Calculated properties

| formula | symmetry | case | theory | remark | result |
|---|---|---|---|---|---|
| Ca2ZrTiGe2O10 | P-1 | (10-1) surface, ending in O over Ti, from the bulk band edges | r²SCAN | - | surface ionization energy 7.1 eV |
| 4H-SiC | No. 186 | Ge_Si–S_C center | HSE06 | shallow levels aren't counted | highest stable charge 2 e; lowest stable charge 0 e |